DFT results

Calculations on monoclinic YAgMgTe3 in P2_1/m, No. 11 with HSE06 + SOC yield an intrinsic Seebeck coefficient at 600 K of -305 uV/K and an intrinsic Seebeck coefficient at 900 K of -274 uV/K.